First-principles data

Calculations on the rubidium manganese phosphide RbMnP (P4/nmm) with r2SCAN+rVV10 yield a m*_DOS (electrons) of 3.6 mₑ, a conduction band effective density of states N_c at room temperature of 1.7e+20 per cm³, a spacing of the two lowest conduction bands in the spin channel of the CBM of 0.00 eV, an effective mass of a hole (m*_h) of 0.85 mₑ, a DOS effective mass m*_DOS (holes) of 3.0 mₑ and an effective density of states in the valence band at room temperature of 1.3e+20 per cm³. Calculations on the thallium aluminum oxide TlAlO2 (Fd-3m) with DFT (r2SCAN) yield a m*_DOS (electrons) of 4.2 mₑ, a conduction band effective density of states N_c at room temperature of 2.2e+20 per cm³, an energy separation to the next conduction band of 0.92 eV, an effective mass of a hole (m*_h) of 2.2 mₑ, a DOS effective mass m*_DOS (holes) of 11 mₑ and an effective density of states in the valence band at room temperature of 9.4e+20 per cm³. Calculations on Rb4MgCl6 (R-3c) with r2SCAN+rVV10 yield a m*_DOS (electrons) of 0.44 mₑ, a conduction band effective density of states N_c at room temperature of 7.3e+18 per cm³, an energy separation to the next conduction band of 1.00 eV, an effective mass of a hole (m*_h) of 25 mₑ, a DOS effective mass m*_DOS (holes) of 22 mₑ and an effective density of states in the valence band at room temperature of 2.5e+21 per cm³. With r2SCAN+rVV10, we obtain for Rb2LiSbS4 (Fddd) a m*_DOS (electrons) of 0.60 mₑ, a conduction band effective density of states N_c at room temperature of 1.2e+19 per cm³, an energy separation to the next conduction band of 0.09 eV, an effective mass of a hole (m*_h) of 1.7 mₑ, a DOS effective mass m*_DOS (holes) of 2.9 mₑ and an effective density of states in the valence band at room temperature of 1.2e+20 per cm³. Calculations on the rubidium copper titanium sulfide RbCuTiS3 (P21/m) with DFT (r2SCAN) yield a m*_DOS (electrons) of 2.1 mₑ, a conduction band effective density of states N_c at room temperature of 7.6e+19 per cm³, an energy separation to the next conduction band of 0.05 eV, an effective mass of a hole (m*_h) of 1.0 mₑ, a DOS effective mass m*_DOS (holes) of 2.2 mₑ and an effective density of states in the valence band at room temperature of 8.4e+19 per cm³. With r2SCAN+rVV10, we obtain for C12H10N10Zn (P-1) a m*_DOS (electrons) of 8.5 mₑ, a conduction band effective density of states N_c at room temperature of 6.2e+20 per cm³, an energy separation to the next conduction band of 0.00 eV, an effective mass of a hole (m*_h) of 17 mₑ, a DOS effective mass m*_DOS (holes) of 9.8 mₑ and an effective density of states in the valence band at room temperature of 7.6e+20 per cm³. Calculations on spinel CdFe2O4 with r2SCAN+U yield a m*_DOS (electrons) of 18 mₑ, a conduction band effective density of states N_c at room temperature of 1.9e+21 per cm³, a spacing of the two lowest conduction bands in the spin channel of the CBM of 0.00 eV, an effective mass of a hole (m*_h) of 2.8 mₑ, a DOS effective mass m*_DOS (holes) of 8.7 mₑ and an effective density of states in the valence band at room temperature of 6.5e+20 per cm³. With DFT (r2SCAN), we obtain for the cesium samarium tungsten oxide CsSmW2O8 (P-3m1) a m*_DOS (electrons) of 2.4 mₑ, a conduction band effective density of states N_c at room temperature of 9.2e+19 per cm³, an energy separation to the next conduction band of 0.00 eV, an effective mass of a hole (m*_h) of 5.4 mₑ, a DOS effective mass m*_DOS (holes) of 12 mₑ and an effective density of states in the valence band at room temperature of 1.1e+21 per cm³. With DFT (r2SCAN), we obtain for VO(PO4) (P21/c) a m*_DOS (electrons) of 2.9 mₑ, a conduction band effective density of states N_c at room temperature of 1.2e+20 per cm³, an energy separation to the next conduction band of 0.09 eV, an effective mass of a hole (m*_h) of 3.1 mₑ, a DOS effective mass m*_DOS (holes) of 5.1 mₑ and an effective density of states in the valence band at room temperature of 2.9e+20 per cm³. With r2SCAN+U+rVV10, we obtain for KPbFe2I8 (P1) a m*_DOS (electrons) of 9.0 mₑ, a conduction band effective density of states N_c at room temperature of 6.7e+20 per cm³, a spacing of the two lowest conduction bands in the spin channel of the CBM of 0.01 eV, an effective mass of a hole (m*_h) of 6.8 mₑ, a DOS effective mass m*_DOS (holes) of 5.3 mₑ and an effective density of states in the valence band at room temperature of 3.1e+20 per cm³. Calculations on KGeVS3 (P21/m) with DFT (r2SCAN) yield a m*_DOS (electrons) of 5.9 mₑ, a conduction band effective density of states N_c at room temperature of 3.6e+20 per cm³, a spacing of the two lowest conduction bands in the spin channel of the CBM of 0.00 eV, an E_CBM(opposite spin) − E_CBM of 0.70 eV, an effective mass of a hole (m*_h) of 0.71 mₑ and a DOS effective mass m*_DOS (holes) of 1.2 mₑ. With r2SCAN+rVV10, we obtain for the rubidium potassium sodium bromide Rb3K4NaBr8 (R-3m) a m*_DOS (electrons) of 0.38 mₑ, a conduction band effective density of states N_c at room temperature of 5.9e+18 per cm³, an energy separation to the next conduction band of 1.20 eV, an effective mass of a hole (m*_h) of 3.1 mₑ, a DOS effective mass m*_DOS (holes) of 5.6 mₑ and an effective density of states in the valence band at room temperature of 3.3e+20 per cm³. With DFT (r2SCAN), we obtain for CeHTe (P-6m2) a m*_DOS (electrons) of 1.4 mₑ, a conduction band effective density of states N_c at room temperature of 4.1e+19 per cm³, a spacing of the two lowest conduction bands in the spin channel of the CBM of 0.04 eV, an effective mass of a hole (m*_h) of 16 mₑ, a DOS effective mass m*_DOS (holes) of 11 mₑ and an effective density of states in the valence band at room temperature of 8.9e+20 per cm³. Calculations on β-AgCuPO4 with DFT (r2SCAN) yield a m*_DOS (electrons) of 21 mₑ, a conduction band effective density of states N_c at room temperature of 2.4e+21 per cm³, a spacing of the two lowest conduction bands in the spin channel of the CBM of 0.00 eV, an effective mass of a hole (m*_h) of 6.4 mₑ, a DOS effective mass m*_DOS (holes) of 9.2 mₑ and an effective density of states in the valence band at room temperature of 7e+20 per cm³. With r2SCAN+rVV10, we obtain for Rb2NbSe2S (C2/m) a m*_DOS (electrons) of 1.7 mₑ, a conduction band effective density of states N_c at room temperature of 5.7e+19 per cm³, an energy separation to the next conduction band of 0.43 eV, an effective mass of a hole (m*_h) of 2.8 mₑ, a DOS effective mass m*_DOS (holes) of 6.1 mₑ and an effective density of states in the valence band at room temperature of 3.8e+20 per cm³. With DFT (r2SCAN), we obtain for La3FeGaS7 (P63) a m*_DOS (electrons) of 7.7 mₑ, a conduction band effective density of states N_c at room temperature of 5.3e+20 per cm³, a spacing of the two lowest conduction bands in the spin channel of the CBM of 0.17 eV, an effective mass of a hole (m*_h) of 4.6 mₑ, a DOS effective mass m*_DOS (holes) of 5.6 mₑ and an effective density of states in the valence band at room temperature of 3.3e+20 per cm³. With r2SCAN+rVV10, we obtain for Bi2ZnTiO6 (Cm) a m*_DOS (electrons) of 0.47 mₑ, a conduction band effective density of states N_c at room temperature of 8.2e+18 per cm³, an energy separation to the next conduction band of 0.09 eV, an effective mass of a hole (m*_h) of 1.2 mₑ, a DOS effective mass m*_DOS (holes) of 2.3 mₑ and an effective density of states in the valence band at room temperature of 9e+19 per cm³. Calculations on Sn2Si2O7 (P-1) with DFT (r2SCAN) yield a m*_DOS (electrons) of 3.7 mₑ, a conduction band effective density of states N_c at room temperature of 1.8e+20 per cm³, an energy separation to the next conduction band of 0.04 eV, an effective mass of a hole (m*_h) of 9.6 mₑ, a DOS effective mass m*_DOS (holes) of 9.7 mₑ and an effective density of states in the valence band at room temperature of 7.6e+20 per cm³. Calculations on Y2MnO2Se2 (Cmc21) with DFT (r2SCAN) yield a m*_DOS (electrons) of 5.6 mₑ, a conduction band effective density of states N_c at room temperature of 3.3e+20 per cm³, a spacing of the two lowest conduction bands in the spin channel of the CBM of 0.26 eV, an effective mass of a hole (m*_h) of 3.8 mₑ, a DOS effective mass m*_DOS (holes) of 5.0 mₑ and an effective density of states in the valence band at room temperature of 2.8e+20 per cm³. With r2SCAN+U, we obtain for the radium cerium vanadium oxide RaCe2VO5 (Immm) a m*_DOS (electrons) of 1.3 mₑ, a conduction band effective density of states N_c at room temperature of 3.8e+19 per cm³, a spacing of the two lowest conduction bands in the spin channel of the CBM of 0.25 eV, an effective mass of a hole (m*_h) of 8.4 mₑ, a DOS effective mass m*_DOS (holes) of 9.4 mₑ and an effective density of states in the valence band at room temperature of 7.2e+20 per cm³. With DFT (r2SCAN), we obtain for NaRaPO4 (P3m1) a m*_DOS (electrons) of 0.45 mₑ, a conduction band effective density of states N_c at room temperature of 7.5e+18 per cm³, an energy separation to the next conduction band of 1.89 eV, an effective mass of a hole (m*_h) of 3.4 mₑ, a DOS effective mass m*_DOS (holes) of 5.2 mₑ and an effective density of states in the valence band at room temperature of 3e+20 per cm³. With DFT (r2SCAN), we obtain for the barium tin fluoride BaSn2F6 (C2/c) a m*_DOS (electrons) of 2.1 mₑ, a conduction band effective density of states N_c at room temperature of 7.6e+19 per cm³, an energy separation to the next conduction band of 0.39 eV, an effective mass of a hole (m*_h) of 1.8 mₑ, a DOS effective mass m*_DOS (holes) of 1.7 mₑ and an effective density of states in the valence band at room temperature of 5.7e+19 per cm³. With r2SCAN+U, we obtain for LiVMoF6 (P-31c) a m*_DOS (electrons) of 10 mₑ, a conduction band effective density of states N_c at room temperature of 8.2e+20 per cm³, a spacing of the two lowest conduction bands in the spin channel of the CBM of 0.00 eV, an E_CBM(opposite spin) − E_CBM of 0.07 eV, an effective mass of a hole (m*_h) of 21 mₑ and a DOS effective mass m*_DOS (holes) of 9.5 mₑ. Calculations on CoPTe (Pca21) with DFT (r2SCAN) yield a m*_DOS (electrons) of 1.8 mₑ, a conduction band effective density of states N_c at room temperature of 6.2e+19 per cm³, an energy separation to the next conduction band of 0.06 eV, an effective mass of a hole (m*_h) of 0.41 mₑ, a DOS effective mass m*_DOS (holes) of 1.1 mₑ and an effective density of states in the valence band at room temperature of 2.7e+19 per cm³.